O1 Sc2 Se2 (C2/m) | r2SCAN+rVV10, harmonic, at constant volume | harmonic heat capacity at 298 K by r2SCAN: 110.5 J/(mol K)
B2 Co1 Fe1 (Pmc2_1) | r2SCAN+DMFT at 600 K with a fixed double counting | magnetic ions' share of the states at the poorer edge of the gap by DMFT, taken as 0 if there is no gap or a wide band sets it: 0.00 % | electronic heat capacity coefficient by DMFT: 17.88 mJ/(mol K²)
Lu2Cu(SO4)2(TeO3)2 (P-1) | r2SCAN | vibrational entropy (50 K): 44 J/(mol K) | vibrational entropy (100 K): 134 J/(mol K) | vibrational entropy (200 K): 300 J/(mol K) | vibrational entropy (298 K): 435 J/(mol K) | vibrational entropy (600 K): 729 J/(mol K) | vibrational entropy (1000 K): 976 J/(mol K)
C1 Ge1 Mn1 Zr1 (P-6m2) | PBEsol+DMFT | electronic heat capacity coefficient γ: 24.668 mJ/(mol K²)
La2Pd5Zn5 (Pmmm) | r2SCAN | energy above hull: 13 meV/atom | cohesive energy: 3.65 eV/atom | states at Fermi level: 0.55 per eV per atom | unenhanced Sommerfeld coefficient: 15.6 mJ/(mol K²) | density: 8.70 g/cm³
Al3 Co1 Hf3 Pt2 (P-62m) | PBEsol+DMFT | electronic heat capacity coefficient γ: 14.571 mJ/(mol K²)
TiPd7Cu4 (P-3m1), (10-10) surface, 3.7 Å film | PBEsol+DMFT | electronic heat capacity coefficient γ: 32.96 mJ/(mol K²)
(010)-oriented Nb2 O8 Ti1 W1 surface (Cmmm), thickness t = 10.3 Å | PBEsol+DMFT | electronic heat capacity coefficient γ: 16.13 mJ/(mol K²)
Au1 F4 Li1 (C2/c) | r2SCAN | vibrational entropy (50 K): 18.6 J/(mol K) | vibrational entropy (100 K): 48.6 J/(mol K) | vibrational entropy (200 K): 105.6 J/(mol K) | vibrational entropy (298 K): 151.2 J/(mol K) | vibrational entropy (600 K): 244.8 J/(mol K) | vibrational entropy (1000 K): 318.6 J/(mol K)
O6 P2 Pd1 (Pmna) | r2SCAN | isochoric heat capacity (50 K): 22.5 J/(mol K) | isochoric heat capacity (100 K): 53.1 J/(mol K) | isochoric heat capacity (200 K): 104.4 J/(mol K) | isochoric heat capacity (298 K): 138.6 J/(mol K) | isochoric heat capacity (600 K): 189.9 J/(mol K) | isochoric heat capacity (1000 K): 209.7 J/(mol K)
Mn2 Se1 Te2 (R-3m) | r2SCAN+rVV10 | energy above hull: 63 meV/atom | cohesive energy: 3.48 eV/atom | states at Fermi level: 0.28 per eV per atom | unenhanced Sommerfeld coefficient: 3.30 mJ/(mol K²) | density: 6.08 g/cm³ | formation energy with spin-orbit coupling: -0.554 eV/atom
Ge5 La5 Si2 (C2/m) | r2SCAN | energy above hull: 39 meV/atom | cohesive energy: 4.86 eV/atom | states at Fermi level: 0.44 per eV per atom | unenhanced Sommerfeld coefficient: 12.5 mJ/(mol K²) | density: 6.15 g/cm³
ZrNi4Sb (F-43m), +2.4% biaxial strain in the (001) plane, other dimensions held | PBEsol+DMFT | electronic heat capacity coefficient γ: 46.452 mJ/(mol K²)
(100)-oriented Al1 Ni4 Zn1 surface (C2/m), thickness t = 3.8 Å | PBEsol+DMFT | electronic heat capacity coefficient γ: 34.902 mJ/(mol K²)
Fe3 Y1 (P6_3/mmc) | r2SCAN | energy above hull: 28 meV/atom | cohesive energy: 4.52 eV/atom | states at Fermi level: 0.53 per eV per atom | unenhanced Sommerfeld coefficient: 4.96 mJ/(mol K²) | density: 6.74 g/cm³
In3 Sc1 Zr2 (Cmmm) | r2SCAN | energy above hull: 13 meV/atom | cohesive energy: 4.23 eV/atom | states at Fermi level: 0.52 per eV per atom | unenhanced Sommerfeld coefficient: 7.38 mJ/(mol K²) | density: 7.18 g/cm³